DFT results

Interstitial Cl in Zr5CN4 [R-3m] was studied in DFT (r2SCAN) (remark: with the framework broken), where its E<sub>b</sub> of one added Cl atom equals -5.52 eV.